Within r²SCAN, the point defect He$_\text{i}$ in MgSnN$_2$ (space group P4$_1$2$_1$2, No. 92) (remark: in a cell of 16 atoms) is found to have an interstitial helium binding energy of -1.14 eV and a relaxation volume of one He interstitial of 3.2 Å^3.